Calculated properties

BEEF-vdW, on RPBE's structures run on diniobium carbide in No. 164, (01-11) facet finished: adsorption energy of H by BEEF-vdW = -1.33 eV, adsorption energy of OH by BEEF-vdW = -2.28 eV, adsorption energy of H less that of OH by BEEF-vdW = 0.96 eV